| compound | symmetry | theory | adsorption energy of O by HSE06+D4 [eV] | adsorption energy of S by HSE06+D4 [eV] | adsorption energy of O less that of S by HSE06+D4 [eV] |
|---|---|---|---|---|---|
| AlMg2AgTe4(102) surface | I-42m, #121 | the study of adsorption in HSE06+D4 (starting from r²SCAN+rVV10's structures) | 0.72 | -0.07 | 0.793 |